First-principles data

According to r²SCAN+U, K2CoWO10P2 (space group P41212, tetragonal) has a dE_g/dP of -20.9 meV/GPa, a calculated dE_g/d ln V of 1.62 eV, a calculated change in the smallest direct energy gap per unit volumetric strain of 1.79 eV, a fractional change in magnetic moment per fractional change in volume of 0.00 and a bulk modulus B of 77.3 GPa.